## Pd2AgB [#160]
r2SCAN meta-GGA results
reflectance at a wavelength of 450 nm: 48 %
reflectance at a wavelength of 550 nm: 60 %
reflectance at a wavelength of 633 nm: 58 %
reflectance at a wavelength of 650 nm: 58 %

## hexagonal dysprosium hydroxide, hole-type charge carriers
HSE06 hybrid DFT results
Seebeck coefficient at 900 K and a carrier concentration of 1e+18 cm⁻³: 711 μV/K
Seebeck coefficient at 900 K and a carrier concentration of 1e+19 cm⁻³: 513 μV/K
Seebeck coefficient at 900 K and a carrier concentration of 1e+20 cm⁻³: 320 μV/K
Seebeck coefficient at 900 K and a carrier concentration of 1e+21 cm⁻³: 157 μV/K

## crystalline IrPt on amorphous ZrO2 with 4.5 O/nm² between them
r2SCAN meta-GGA results
remark: a learned potential made the glass; this method failed its lab check
eWF: 5.653 eV

## HgI2Cl [P1]
rVV10 results
calculated Eg: 1.51 eV

## monoclinic Cu2GeS3 (010) grown on cubic InP (110)
r2SCAN+rVV10 with HSE06 band edges results
barrier height for holes going from Cu2GeS3 to InP: 0.62 eV
barrier height for electrons going from InP to Cu2GeS3: 0.47 eV

## Ti2V2O7 [#1]
r2SCAN+U results
VBM offset between the two spin channels: 2.81 eV
conduction band edge splitting ΔEc between spin channels: 0.07 eV

## ZnSiO3 (zinc metasilicate) [#38]
vdW-DF-cx results
remark: doubtful
hole effective mass (harmonic mean over directions): 1.721 m₀

## ordered In1.75Ga0.25O3 [#15], magnesium on the indium site, position 4a, x/a = 0, y/b = 0, z/c = 0
r2SCAN with HSE06 band edges results
remark: further charges may be stable
ZPL position for electron capture by a center of charge 0: 1.84 eV
structural relaxation energy after a defect of charge 0 captures an electron: 0.76 eV
mean phonon energy of the q → q − 1 electron-capture transition with q = 0: 50 meV
lower limit on the Huang–Rhys factor for electron capture by a center of charge 0: 15.0
classical barrier height Eb for radiationless electron capture at defect charge 0: 0.39 eV
PL band maximum ħω_max for radiative capture of a CBM electron in charge state 0: 1.08 eV

## Bi2Cu2ZrO4Se2 [I4/mmm]
r2SCAN meta-GGA results
in-plane electron effective mass m*ab: 0.18 m₀
electron mass parallel to the c-axis: 0.51 m₀

## CsGeVF6 [P1]
r2SCAN+U results
saturation magnetic polarisation Js: 0.14 T

## ScInSe2 [#160]
HSE06 hybrid DFT results
high-frequency dielectric constant: 10.2
refractive index n: 3.20
double refraction: 0.263
reflectance in the transparent region below the gap: 0.274
optical polarizability: 18.1 Å³ per formula unit

## ordered In0.25Ga0.75P0.75Sb0.25 [#160], biaxially strained by +0.5% in the (0001) plane
DFT (PBEsol) results
volume per atom: 23.6 A^3/atom

## Ga2AlP3 [C222]
r2SCAN meta-GGA results
polycrystalline shear modulus in the Voigt-Reuss-Hill approximation: 55.64 GPa
Hill Young's modulus EH: 138.1 GPa
Poisson's ratio (Hill): 0.241
Vickers hardness predicted by an empirical model: 8.402 GPa
vL (polycrystal): 6.795 km/s

## Mg3O2(TeO3) [#186]
r2SCAN+rVV10 results
density: 3.45 g/cm³
energy above the convex hull of competing phases: 303 meV/atom
energy of cohesion: 4.61 eV per atom

## Nb2Ru5Ni [Pmmm]
PET-OMat-S (machine-learned potential) results
remark: without LO-TO splitting
highest phonon wavenumber at q = 0 (without LO–TO splitting): 212 cm-1

## MnPd2Au6 [C2/m]
r2SCAN meta-GGA results
modulus of the palladium nuclear quadrupole coupling e²Qq/h: 43.9 MHz
highest NQR transition frequency for Pd: 13.1 MHz

## Sc5Co2PtIn2 [#127]
r2SCAN meta-GGA results
T_MFA: 293 K
Weiss temperature: 293 K

## Mn3Pd7 [C2/m], (11-1) surface
r2SCAN+rVV10 results
E_surf: 2.09 J/m²

## Ca2RhAg3 [#166]
r2SCAN meta-GGA results
⟨q_Bader⟩(Ca): 1.33 e
⟨q_Bader⟩(Rh): -1.05 e
⟨q_Bader⟩(Ag): -0.54 e

## SrMg5Ga2 [Immm], (011) surface, ending in half a plane of Sr over Mg
r2SCAN meta-GGA results
E_surf: 0.90 J/m²

## CaCrMnP2 [I-4m2]
HSE06 hybrid DFT results
remark: doubtful: it relaxed to a cell whose proportions differ from the given one's by over 8%
net magnetization: 1.21 μB/atom

## Fe8Co2Ga [C2/m]
r2SCAN meta-GGA results
site magnetic moment (max.): 2.84 Bohr magnetons
saturation magnetic polarisation Js: 2.24 T
abs((N_↑ − N_↓)/(N_↑ + N_↓)) at EF: 32 %
energy by which FM order is favored over the best competing order: 78 meV per magnetic atom

## Cu2Sb2S5 [#12]
r2SCAN+rVV10 results
ε″ (interband, 0.5 eV): 20
ε″ (interband, 0.75 eV): 13
ε″ (interband, 1 eV): 8.3
ε″ (interband, 1.25 eV): 7.7
ε″ (interband, 1.5 eV): 5.9
ε″ (interband, 2 eV): 4.9

## IrPdO2 [#166]
PBEsol+DMFT results
calculated Eg: 0.00 eV